{"compound": "AcPd2Si2", "space_group": "I4/mmm", "system": "(112) surface", "method": "RPBE", "DFT-RPBE adsorption energy E_ads of H [eV]": -0.38, "CO adsorption energy (RPBE) [eV]": -0.65, "relative adsorption energy Ead(H) − Ead(CO) at the RPBE level [eV]": 0.27}
{"compound": "Rh3PbGe2", "space_group": "P2_1/c", "system": "(100) surface", "method": "RPBE", "DFT-RPBE adsorption energy E_ads of H [eV]": -0.12, "CH3 adsorption energy (RPBE) [eV]": 1.19, "relative adsorption energy Ead(H) − Ead(CH3) at the RPBE level [eV]": -1.30}
{"compound": "ThUAs2", "space_group": "P4/mmm", "system": "(110) surface", "method": "RPBE", "DFT-RPBE adsorption energy E_ads of H [eV]": 0.54}
{"compound": "CaLuNi", "space_group": "Pmmn", "system": "(001) surface", "method": "RPBE", "DFT-RPBE adsorption energy E_ads of H [eV]": -0.50}
{"compound": "Ni4SiP", "space_group": "Pmc2_1", "system": "(010) surface", "method": "RPBE", "DFT-RPBE adsorption energy E_ads of H [eV]": -0.39}
{"compound": "Nb3Ni20B6", "space_group": "Fm-3m", "system": "(111) surface", "method": "RPBE", "DFT-RPBE adsorption energy E_ads of H [eV]": -0.69, "CH3 adsorption energy (RPBE) [eV]": 0.50, "relative adsorption energy Ead(H) − Ead(CH3) at the RPBE level [eV]": -1.19}
{"compound": "Nd3Cu4Ge4", "space_group": "Immm", "system": "(121) surface", "method": "RPBE", "DFT-RPBE adsorption energy E_ads of H [eV]": -0.38}
{"compound": "Th3RhIr2Sn3", "space_group": "P-62m", "system": "(11-21) surface", "method": "RPBE", "DFT-RPBE adsorption energy E_ads of H [eV]": -0.47}
{"compound": "K3RhGe", "space_group": "P4/nmm", "system": "(001) surface", "method": "RPBE", "DFT-RPBE adsorption energy E_ads of H [eV]": 0.07}
{"compound": "UNiAs2", "space_group": "P4/nmm", "system": "(001) surface", "method": "RPBE", "DFT-RPBE adsorption energy E_ads of H [eV]": 0.04}
{"compound": "NiGe2", "space_group": "Fm-3m", "system": "(111) surface", "method": "RPBE", "DFT-RPBE adsorption energy E_ads of H [eV]": 0.27, "CO adsorption energy (RPBE) [eV]": -0.43, "relative adsorption energy Ead(H) − Ead(CO) at the RPBE level [eV]": 0.70}
{"compound": "RhPdGe2", "space_group": "P2_1/c", "system": "(100) surface", "method": "RPBE", "DFT-RPBE adsorption energy E_ads of H [eV]": -0.03, "CO adsorption energy (RPBE) [eV]": -0.28, "relative adsorption energy Ead(H) − Ead(CO) at the RPBE level [eV]": 0.24}
{"compound": "Tm2Ni4InGa", "space_group": "Pmm2", "system": "(001) surface", "method": "RPBE", "DFT-RPBE adsorption energy E_ads of H [eV]": -0.22, "DFT-RPBE adsorption energy E_ads of N [eV]": -0.35, "RPBE adsorption energy of H relative to that of N [eV]": 0.14}
{"compound": "Hf2RhAu", "space_group": "P4/nmm", "system": "(001) surface", "method": "RPBE", "DFT-RPBE adsorption energy E_ads of H [eV]": 0.14, "CO adsorption energy (RPBE) [eV]": -0.50, "relative adsorption energy Ead(H) − Ead(CO) at the RPBE level [eV]": 0.65}
{"compound": "TiMoAs2", "space_group": "Pmc2_1", "system": "(011) surface", "method": "RPBE", "DFT-RPBE adsorption energy E_ads of H [eV]": -0.87}